First-principles data

compound; space group; method; result
monoclinic CdZn₂Se₃; Cc; DFT-PBEsol; "unit cell volume 578.6 Å³; number of formula units Z 4; volume per atom 24.11 Å³"
tetragonal Ag₄Si₃; I4mm; BEEF-vdW; unit cell volume (14 atoms) 240.4 Å³
orthorhombic RbAgTe; Pnma; r2SCAN+rVV10; "unit cell volume 422.2 Å³; number of formula units Z 4"
monoclinic RbNa₂Sc₃Se₆; Cm; rMS-RPBEl; "unit cell volume 629.1 Å³; number of formula units Z 2"
orthorhombic TiTa₂Nb₂B₆; Cmmm; DFT-r2SCAN; "unit cell volume 232.5 Å³; number of formula units Z 2"
cubic La₃Sn; Pm3̄m; PET-OMAD-S (machine-learned potential); unit cell volume (4 atoms) 120.7 Å³
monoclinic NbBeBO; Cm; DFT-PBE; unit cell volume (Z = 8) 333.1 Å³
SnSSe; R3m; optB88-vdW; unit cell volume (hexagonal axes, Z = 6) 442.6 Å³
Mg4Cd2STe5; P3m1; DFT-PBEsol; unit cell volume (12 atoms) 298.3 Å³
monoclinic WSe₂; C2/m; r2SCAN+rVV10; unit cell volume (Z = 4) 256.1 Å³
L12-ordered CrPt₃; -; DFT (LDA); "unit cell volume (4 atoms) 56.30 Å³; volume per atom 14.08 Å³"
hexagonal NbVPd₆; P6̄m2; MACE-MPA-0 (machine-learned potential); unit cell volume (8 atoms) 122.8 Å³
trigonal Ta₃Co₃Cu₄; P3m1; DFT-PBEsol; unit cell volume (10 atoms) 134.0 Å³
LiSbO3; R-3; DFT-PBE; "unit cell volume (hexagonal axes) 355.9 Å³; number of atoms in the cell 30; volume per atom 11.87 Å³"
tetragonal Rb₂K₂OBr₂; I4/mmm; r2SCAN+rVV10; "unit cell volume 450.2 Å³; number of atoms in the cell 14"
trigonal WMoSSe₂Te; P3m1; PET-MAD-S 1.6+D3(BJ) (machine-learned potential); "unit cell volume 252.5 Å³; number of atoms in the cell 12"